With DFT-LDA, we obtain for ZnBe₃Te₃S (space group R3m, #160) (Cm order with 50% unlike pairs) (remark: doubtful: it includes the strain energy of another functional's geometry) an energy relative to the R3m ordering of 0.032 meV/atom.